DFT results

DFT-PBE gives rhombohedral N2WZr (R-3m) a cell volume V (hexagonal axes, 12 atoms) of 131.9 Å³.

hybrid DFT (HSE06) predicts that hexagonal Co2In3Ta3 (P-62m) has a unit cell volume (8 atoms) of 137.5 Å³.

rSCAN predicts that Li4RhH4 (I4/m) has a unit cell volume (18 atoms) of 160.4 Å³.

DFT (r2SCAN) gives trigonal BrLuN3Sb12Zr19 (P312) a unit cell volume (Z = 1) of 745.2 Å³.

hybrid DFT (HSE06) gives cubic Os2SnTi (Fm-3m) a volume of the unit cell of 245.9 Å³ and a number of formula units Z of 4.

r2SCAN+rVV10 gives trigonal AgNaO4Sc2 (P-3m1) a unit-cell volume (Z = 1) of 100.3 Å³ and a volume per atom of 12.54 Å³.

PET-MAD-S 1.6+D3(BJ) (machine-learned potential) predicts that tetragonal SnTiO3 (P4mm) has a unit cell volume of 65.32 Å³ and a number of formula units Z of 1.

r2SCAN+rVV10 predicts that orthorhombic K2NiP (Amm2) has a volume of the unit cell of 401.0 Å³, a number of formula units Z of 4 and a volume per atom of 25.06 Å³.

PET-MAD-S 1.6+D3(BJ) (machine-learned potential) gives bct C (I4/mmm) a unit cell volume (8 atoms) of 47.30 Å³.

r2SCAN+rVV10 predicts that monoclinic CuFe2NaSe4 (Cm) has a cell volume V (Z = 2) of 382.9 Å³ and a volume per atom of 23.93 Å³.

DFT-PBEsol gives cubic LiO4Sc3 (Pm-3m) a unit cell volume (8 atoms) of 81.36 Å³.

DFT-PBE predicts that simple cubic Ge (Pm-3m) has a conventional cell volume (1 atom) of 20.18 Å³.

r2SCAN+D4 predicts that C20H2O10N20Se18 (P-1) has a cell volume of 1142 Å³, a number of atoms in the cell of 70 and a volume per atom of 16.31 Å³.

DFT-PBEsol predicts that trigonal CSi2 (P-3m1) has a unit cell volume of 90.02 Å³ and a number of formula units Z of 2.

DFT-PBEsol gives RhNiAs (F-43m) a unit cell volume of 170.4 Å³ and a number of formula units Z of 4.

r2SCAN+rVV10 gives PrAlO3 (R-3c) a volume of the unit cell (hexagonal axes) of 320.1 Å³ and a number of formula units Z of 6.

GFN1-xTB (tight binding) predicts that cubic Ge7Si (P-43m) has a volume of the unit cell of 192.2 Å³, a number of formula units Z of 1 and a volume per atom of 24.02 Å³.

DFT (r2SCAN) predicts that orthorhombic C6NTi7 (Immm) has a conventional cell volume (28 atoms) of 280.8 Å³ and a volume per atom of 10.03 Å³.

DFT-PBE gives tetragonal Pt (I4/mmm) a unit-cell volume of 31.58 Å³, a number of atoms in the cell of 2 and a volume per atom of 15.79 Å³.

DFT-PBEsol predicts that Al5P4Sb (Cm) has a unit cell volume of 438.8 Å³ and a number of atoms in the cell of 20.

MACE-MPA-0 (machine-learned potential) gives trigonal Cd3Hg5S6Se2 (P3m1) a unit cell volume (16 atoms) of 444.4 Å³.

DFT (r2SCAN) predicts that tetragonal Cd2SeTe (P4/mmm) has a unit cell volume (4 atoms) of 103.0 Å³.

DFT (r2SCAN) gives monoclinic CoRuS4 (P21/c) a volume of the unit cell (12 atoms) of 179.3 Å³ and a volume per atom of 14.94 Å³.

PET-OMat-S (machine-learned potential) gives ScVB2O6 (R-3) a unit cell volume (hexagonal axes) of 295.6 Å³ and a number of atoms in the cell of 30.